Calculated properties

At the r2SCAN+rVV10 level, orthorhombic HgZn$_{3}$S$_{4}$ (Pmn2$_{1}$) shows a unit-cell volume of 331.5 Å³, a number of formula units Z of 2 and a volume per atom of 20.72 Å³.

According to SCAN+rVV10, RbLi2AsBr6 (R-3) has a unit-cell volume (hexagonal axes, 30 atoms) of 942.9 Å³ and a volume per atom of 31.43 Å³.

According to PBEsol, rhombohedral WAl$_{5}$ (R32) has a unit-cell volume (hexagonal axes, 18 atoms) of 272.9 Å³ and a volume per atom of 15.16 Å³.

At the PET-OMat-S (machine-learned potential) level, cubic AgFe$_{4}$MnSe$_{8}$ (F-43m) (remark: not the ground state) shows a unit-cell volume of 1101 Å³, a number of atoms in the cell of 56 and a volume per atom of 19.67 Å³.

At the PBEsol level, TaRuCN (P3m1) shows a unit-cell volume of 49.94 Å³, a number of atoms in the cell of 4 and a volume per atom of 12.49 Å³.

At the r2SCAN level, monoclinic SrSF (C2/m) shows a unit-cell volume of 234.7 Å³ and a number of atoms in the cell of 12.

At the r2SCAN level, monoclinic Pb$_{2}$YNbO$_{6}$ (C2/c) shows a unit-cell volume of 580.0 Å³ and a number of formula units Z of 4.

At the r2SCAN+U level, BiI3-type chromic chloride shows a unit-cell volume (hexagonal axes) of 567.4 Å³ and a number of atoms in the cell of 24.

At the HISS level, Mn2InTaO6 (R3) shows a unit-cell volume (hexagonal axes, 30 atoms) of 351.7 Å³.

According to AM05, monoclinic NbZn (P2$_{1}$/m) has a unit-cell volume of 62.74 Å³ and a number of formula units Z of 2.

At the LDA level, orthorhombic dichlorodioxomolybdenum(VI) (Pmc2$_{1}$) shows a unit-cell volume of 221.9 Å³ and a number of formula units Z of 2.

At the MACE-MPA-0 (machine-learned potential) level, tetragonal BaTaPO$_{2}$ (P4/mmm) shows a unit-cell volume (5 atoms) of 88.12 Å³.

At the r2SCAN+U level, NiCoMnF6 (P312) shows a unit-cell volume (9 atoms) of 104.8 Å³.

According to PBEsol, hexagonal MgNi$_{4}$PbSi$_{2}$ (P-6m2) has a unit-cell volume of 108.7 Å³ and a number of formula units Z of 1.

At the HSE06 level, tetragonal Sc$_{2}$Co (I4/mcm) shows a unit-cell volume (12 atoms) of 222.1 Å³ and a volume per atom of 18.51 Å³.

According to r2SCAN, Sc11Rh4Ga9 (Cmmm) has a unit-cell volume of 874.1 Å³ and a number of atoms in the cell of 48.